| Formula | Space group | Functional | Electrons per atom (filled shells, Al 3p) | Band centre from the valence band top (filled shells, Al 3p) [eV] | Electrons per atom (filled shells, Cr 3d) | Band centre from the valence band top (filled shells, Cr 3d) [eV] | Electrons per atom (filled shells, O 2p) | Band centre from the valence band top (filled shells, O 2p) [eV] |
|---|---|---|---|---|---|---|---|---|
| Al$_{2}$CrO$_{5}$ | C2/c | r²SCAN+U | 0.6 | -4.49 | 3.9 | -3.10 | 5.1 | -3.29 |